Simulation summary

1. Ce3FeAlS7 (P63): DFT-r2SCAN m*_DOS (electrons) 8.2 m₀, Nc at 300 K 5.8e+20 per cm³, energy offset of the next same-spin conduction band 0.20 eV, spin splitting between the conduction band edges 0.01 eV, hole DOS mass mdh 20 m₀, Nv at 300 K 2.3e+21 per cm³
2. Sc3AgAl (Cmcm): DFT-r2SCAN net magnetization 0.31 μB/atom
3. Sc6SnSi2Se3 (C2/m): DFT-r2SCAN calculated bandgap 0.00 eV
4. RbAlPH (P63mc), (0001) plane strained biaxially by +3%: DFT-PBEsol (remark: without LO-TO splitting) ω_max(Γ) 1650 cm⁻¹
5. hexagonal Re (0001) on top of tetragonal CaCrO4 (100): r2SCAN+rVV10 (remark: this method failed a lab check: work of separation) work of separation per unit area 1.66 J/m2
6. KSb2 (C2/m), for T = 300 K: r2SCAN+rVV10 Λ_median of heat-carrying phonons 10 nm, median group velocity of heat-carrying phonons 1.4 km s⁻¹, median τ of heat-carrying phonons 6.6 ps
7. GdVO4 (I41/a): r2SCAN shifted to the HSE06 gap index of refraction at 589 nm for light polarized perpendicular to the c-axis 2.28, c-axis refractive index at 589 nm 2.17
8. RaAu2F6 (Immm): DFT-PBEsol density 7.533 g/cm³, average nearest-neighbor distance 2.122 Å, unit-cell parameter a 4.444 Å, length of lattice vector b 5.388 Å, c lattice constant 13.51 Å, mean first-shell distance at the F site 2.114 Å
9. CaCuSi2 (Cmcm): DFT-r2SCAN average volume per atom 18.3 Å³ per atom
10. RbNp2F7 (Cmmm): DFT-r2SCAN formation energy from the elements -3.84 eV per atom
11. Cs2Li2GeCl6 (C2/m): r2SCAN+rVV10 shifted to the HSE06 gap energy at which direct absorption first reaches 1 per micrometre 4.69 eV, calculated absorption onset energy minus bandgap 0.31 eV, energy at which direct absorption first reaches 10 per micrometre 4.78 eV, coefficient of direct absorption for 589 nm light 0.00 per μm, maximum theoretical PV efficiency for a 0.5-micrometer-thick absorber (direct absorption only) 0.0 %
12. Ca6SSe5 (C2/m): DFT-PBEsol average volume per atom 24.8 Å³ per atom